Ca3Al2P4 in #15 / r2SCAN / highest mode slope 8.4 cm-1/GPa / highest mode Gruneisen parameter 1.18 / least Gruneisen parameter of modes from 50 cm-1 0.5 / bulk modulus 61 GPa
Pt3Ga in #140 / r2SCAN / highest mode slope 1.7 cm-1/GPa / highest mode Gruneisen parameter 1.70 / least Gruneisen parameter of modes from 50 cm-1 -0.1 / bulk modulus 232 GPa
MnFeB2 in #38 / r2SCAN / highest mode slope 3.3 cm-1/GPa / highest mode Gruneisen parameter 0.99 / least Gruneisen parameter of modes from 50 cm-1 0.99 / bulk modulus 238 GPa
Nb3Ni3C in #227 / r2SCAN / highest mode slope 2.9 cm-1/GPa / highest mode Gruneisen parameter 0.94 / bulk modulus 219 GPa
BaAg2Te2 in Pnma / r2SCAN+rVV10 / highest mode slope 6.0 cm-1/GPa / highest mode Gruneisen parameter 1.90 / least Gruneisen parameter of modes from 50 cm-1 1.6 / bulk modulus 46 GPa
B11 TiAu in P4/nmm / r2SCAN / highest mode slope 3.0 cm-1/GPa / highest mode Gruneisen parameter 1.65 / least Gruneisen parameter of modes from 50 cm-1 1.65 / bulk modulus 155 GPa
PdAsS in #198 / r2SCAN / highest mode slope 2.4 cm-1/GPa / highest mode Gruneisen parameter 0.78 / least Gruneisen parameter of modes from 50 cm-1 0.3 / bulk modulus 110 GPa
Hf2CN in #166 / r2SCAN / highest mode slope 3.2 cm-1/GPa / highest mode Gruneisen parameter 1.28 / least Gruneisen parameter of modes from 50 cm-1 1.28 / bulk modulus 263 GPa
BaAg2S2 in #164 / r2SCAN / highest mode slope 5.0 cm-1/GPa / highest mode Gruneisen parameter 1.09 / least Gruneisen parameter of modes from 50 cm-1 1.09 / bulk modulus 56 GPa
YCu2Ge2 in #139 / r2SCAN / highest mode slope 4.5 cm-1/GPa / highest mode Gruneisen parameter 1.88 / least Gruneisen parameter of modes from 50 cm-1 1.87 / bulk modulus 110 GPa
SrPd2P2 in #139 / r2SCAN / highest mode slope 10.8 cm-1/GPa / highest mode Gruneisen parameter 3.18 / least Gruneisen parameter of modes from 50 cm-1 1.62 / bulk modulus 111 GPa